Computed values

L12 Pd3Fe by PW91 -> cell volume V (4 atoms) 58.92 Å³
ScWGe2 (space group Pnma) by r2SCAN meta-GGA -> volume of the conventional unit cell 830.9 Å³, number of formula units Z 12
MgGeTe2 (space group P4/mmm) by GGA-PBEsol -> unit-cell volume 102.9 Å³, number of atoms in the cell 4
Ca2SnSiTe6 (space group P-1) by r2SCAN meta-GGA -> cell volume 2870 Å³, number of atoms in the cell 80
Co3SnTe5 (space group P2/m) by r2SCAN meta-GGA -> cell volume V 387.5 Å³, number of atoms in the cell 18
FeSb2O6 (space group P-31c) by MACE-MPA-0 (machine-learned potential) -> conventional cell volume 210.5 Å³, number of formula units Z 2
Sc4AgZn2In (space group R-3m) by SOGGA -> cell volume (hexagonal axes) 462.2 Å³, number of atoms in the cell 24, volume per atom 19.26 Å³
tetragonal zircon BiVO4 (space group I41/amd) by r2SCAN meta-GGA -> unit cell volume 343.6 Å³, number of atoms in the cell 24
HfZrN2 (space group P4/mmm) by GGA-PBEsol -> unit-cell volume 46.26 Å³, number of atoms in the cell 4, volume per atom 11.56 Å³
CdAlSbTe (space group Cm) by r2SCAN meta-GGA -> volume of the unit cell (8 atoms) 256.0 Å³
TiRh5Al4 (space group P4/mmm) by r2SCAN meta-GGA -> cell volume V 135.3 Å³, number of formula units Z 1
Ba2SeTe (space group P4/mmm) by PET-OMat-S (machine-learned potential) -> unit-cell volume 164.5 Å³, number of atoms in the cell 4
Ti2Cr2C3 (space group C2/m) by r2SCAN meta-GGA -> volume of the unit cell (14 atoms) 147.0 Å³
cubic germanium monotelluride (space group Fm-3m) by GGA-PBE -> cell volume V (8 atoms) 216.0 Å³
In2ScAlAs4 (space group P3m1) by PET-MAD-S 1.6 (machine-learned potential) -> unit cell volume 216.5 Å³, number of atoms in the cell 8, volume per atom 27.06 Å³
InB3N4 (space group P-43m) by r2SCAN meta-GGA -> cell volume (Z = 1) 64.56 Å³
BiSbTe4 (space group P-6m2) by PBE+D3(BJ) -> unit-cell volume 186.2 Å³, number of atoms in the cell 6
TaFe2Be3 (space group P6/mmm) by GGA-PBEsol -> unit cell volume 61.86 Å³, number of atoms in the cell 6, volume per atom 10.31 Å³
Ba2LaYPd4 (space group Pm) by r2SCAN meta-GGA -> volume of the unit cell (8 atoms) 218.0 Å³
SrMgSb (space group I4/mmm) by GGA-PBEsol -> conventional cell volume 346.1 Å³, number of formula units Z 4, volume per atom 28.84 Å³
LaOBiS2 (space group P4/nmm) by PET-MAD-S 1.6+D3(BJ) (machine-learned potential) -> unit cell volume (10 atoms) 224.1 Å³
Ca6GaAl (space group I4/mmm) by r2SCAN meta-GGA -> cell volume 539.7 Å³, number of formula units Z 2, volume per atom 33.73 Å³
sodalite-type LaB3C3 by r2SCAN meta-GGA -> cell volume (Z = 2) 118.6 Å³
LaAsOS2 (space group P4/nmm) by rev-vdW-DF2 -> conventional cell volume (10 atoms) 201.5 Å³, volume per atom 20.15 Å³